When chalcopyrite AgGaSe₂ in I4̄2d, No. 122 is calculated with LDA, the cell volume V is 378.0 Å³ and the number of formula units Z is 4.
When Mn2Ni4SnGe in R-3m is calculated with r²SCAN, the volume of the unit cell (hexagonal axes) is 307.9 Å³, the number of formula units Z is 3 and the volume per atom is 12.83 Å³.
When TiSiC₂ in Pmc2₁, No. 26 is calculated with r²SCAN, the unit cell volume (Z = 2) is 91.64 Å³.
When ordered CdS₀.₈Se₀.₂ in Imm2, No. 44 is calculated with Stillinger-Weber (force field), the volume of the conventional unit cell is 507.8 Å³ and the number of atoms in the cell is 20.
When gamma'-MoC in P63/mmc is calculated with PET-OMat-S (machine-learned potential), the unit-cell volume is 83.57 Å³ and the number of formula units Z is 4.
We ran r²SCAN+rVV10 on SiB₂CS₂ in P3m1, No. 156 and found that its volume of the conventional unit cell is 454.3 Å³ and its number of atoms in the cell is 36.
We ran SevenNet-0 (machine-learned potential) on Zr₃TaNb₈ in R3m, No. 160 and found that its cell volume (hexagonal axes, Z = 3) is 719.8 Å³ and its volume per atom is 20.00 Å³.
We ran LDA on LaInO3 in R-3c and found that its volume of the conventional unit cell (hexagonal axes, 30 atoms) is 404.1 Å³.
We ran OFR2 on Sr₂LaSi₆ in P6/mmm, No. 191 and found that its unit cell volume is 198.4 Å³ and its number of atoms in the cell is 9.
When Pb₃BiV₃O₁₂ in Cc, No. 9 is calculated with vdW-DF3-opt2, the cell volume is 1251 Å³, the number of atoms in the cell is 76 and the volume per atom is 16.46 Å³.
When BaCu₂S₂ in I4/mmm, No. 139 is calculated with r²SCAN, the volume of the conventional unit cell is 190.6 Å³, the number of atoms in the cell is 10 and the volume per atom is 19.06 Å³.
We ran r²SCAN on Sr₂Fe₂P₂N in C2/m, No. 12 and found that its unit cell volume is 257.9 Å³ and its number of formula units Z is 2.
We ran r²SCAN on NiPd₃S₄ in P4₂/m, No. 84 and found that its volume of the conventional unit cell is 267.8 Å³ and its number of atoms in the cell is 16.
When AlGe in Pnnm, No. 58 is calculated with r²SCAN, the unit-cell volume is 171.2 Å³, the number of formula units Z is 4 and the volume per atom is 21.40 Å³.
We ran PBEsol on WIr2Ga in P4/mmm and found that its cell volume (Z = 1) is 57.07 Å³ and its volume per atom is 14.27 Å³.
When Ba₂Pd₈P in Amm2, No. 38 is calculated with r²SCAN, the unit cell volume is 428.1 Å³ and the number of atoms in the cell is 22.
When CaPbF₆ in Fm3̄m, No. 225 is calculated with r²SCAN, the unit cell volume is 640.9 Å³, the number of formula units Z is 4 and the volume per atom is 20.03 Å³.
When wurtzite InN in P63mc is calculated with PBEsol, the conventional cell volume is 62.11 Å³ and the number of atoms in the cell is 4.
When WV₃Si₂Ge₂ in Pm, No. 6 is calculated with r²SCAN, the cell volume V (Z = 1) is 112.6 Å³.
We ran MACE-MPA-0 (machine-learned potential) on Lu2CdS4 in Fd-3m and found that its unit cell volume is 1382 Å³, its number of atoms in the cell is 56 and its volume per atom is 24.68 Å³.
When ordered In₀.₈Ga₀.₂N in I4̄, No. 82 is calculated with r²SCAN+SOC, the volume of the unit cell (20 atoms) is 293.0 Å³ and the volume per atom is 14.65 Å³.
When Nb₅Co in Cmmm, No. 65 is calculated with r²SCAN, the volume of the conventional unit cell is 202.2 Å³, the number of formula units Z is 2 and the volume per atom is 16.85 Å³.
When Au₂In₂SnSb in P4̄m2, No. 115 is calculated with RPBE, the cell volume is 162.0 Å³ and the number of formula units Z is 1.
When NaFeS₃ in R3̄, No. 148 is calculated with vdW-DF3-opt1, the unit cell volume (hexagonal axes, Z = 6) is 554.4 Å³.
We ran r²SCAN+U on CoMn₂O₄ in Cm, No. 8 and found that its unit cell volume is 302.4 Å³, its number of formula units Z is 4 and its volume per atom is 10.80 Å³.
When Hf₂Ti₂CN₃ in Pmmm, No. 47 is calculated with r²SCAN, the unit cell volume is 86.47 Å³ and the number of formula units Z is 1.
We ran PBE on BaNiGe in Pnma, No. 62 and found that its unit-cell volume is 304.2 Å³ and its number of atoms in the cell is 12.
We ran PBEsol on YPdSi₂ in R3̄m, No. 166 and found that its cell volume (hexagonal axes) is 211.5 Å³ and its number of atoms in the cell is 12.
When KLaHf₂O₆ in P4/mmm, No. 123 is calculated with MACE-MPA-0 (machine-learned potential), the unit cell volume (10 atoms) is 140.2 Å³.
We ran PBEsol on MgHg₂S₃ in Cc, No. 9 and found that its volume of the conventional unit cell (Z = 4) is 584.0 Å³ and its volume per atom is 24.33 Å³.
When Sc3Al2N5 in R-3m is calculated with PBEsol, the conventional cell volume (hexagonal axes) is 300.6 Å³, the number of formula units Z is 3 and the volume per atom is 10.02 Å³.
We ran r²SCAN on La4Ir8P7 in P21/m and found that its unit-cell volume is 676.8 Å³, its number of formula units Z is 2 and its volume per atom is 17.81 Å³.